Calculated properties

- SbF3 (space group Pnma): r²SCAN+rVV10 b-axis hole mass m_h,b 5.0 mₑ, effective mass of holes in the c direction 6.1 mₑ, m*_h,a 9.7 mₑ
- Cs4AgAuSb2 (space group C2/m): r²SCAN+rVV10 average Bader volume of Cs 40.4 Å³, average Bader volume of Ag 32.5 Å³, average Bader volume of Au 36.6 Å³, average Bader volume of Sb 46.9 Å³
- rhombohedral ClINa₂ (space group #166): hybrid DFT (HSE06) calculated electronic band gap 4.22 eV
- K2LiMnH6 (space group P-3m1): DFT (r2SCAN) effective mass of electrons 1.70 mₑ
- trigonal As₂Pd₄Sn₂Sr₃ (space group #164): DFT (r2SCAN) number of electrons in occupied 4s states per As atom 1.7, As 4s-band center vs. E_F (occupied states) -10.71 eV, number of electrons in occupied 4p states per As atom 4.3, As 4p-band center vs. E_F (occupied states) -2.50 eV
- La2RhRuO8 (space group P-1): DFT (r2SCAN) stiffness matrix element C44 62.0 GPa, stiffness matrix element C55 50.7 GPa, stiffness matrix element C66 62.5 GPa, stiffness matrix element C14 1.9 GPa, stiffness matrix element C15 21.9 GPa, stiffness matrix element C16 5.9 GPa
- hexagonal AlAsB₃N₃ (space group #187): rev-vdW-DF2 reflectance R at λ = 589 nm 27.57 %, index of refraction at 589 nm 3.102, imaginary part of the refractive index at 589 nm 0.552, index of refraction at 193 nm 2.220, imaginary part of the refractive index at 193 nm 1.891
- monoclinic K₂MnO₁₂V₄ (space group #14): r²SCAN+U elastic shear modulus 19.7 GPa, Young's modulus E 49.1 GPa, transverse contraction ratio 0.25, crystallographic density D_x 2.87 g/cm³, bulk modulus B 27.1 GPa, universal anisotropy factor A_U 1.5; vs experiment: density = 2.84 g/cm³ (ronneburgite, single crystal, directly measured)
- CuScO3 (space group R3c): r²SCAN+U incompressibility 174 GPa
- tetragonal PdPt₃ (space group #139): DFT (r2SCAN) μ_Pd 0.30 Bohr magnetons
- monoclinic Cd₂NSb₃Sn₂ (space group #5): DFT (r2SCAN) incompressibility 53 GPa
- hexagonal ZrO (space group P-62m), (11-20) surface, ending in 2 O over O: DFT (r2SCAN) WF 3.53 eV